| Crystal | Space group | Functional | Conventional cell volume (Z = 2) [Å³] |
|---|---|---|---|
| Fe2Pt3Ni3 | Cm | EAM (force field) | 198.5 |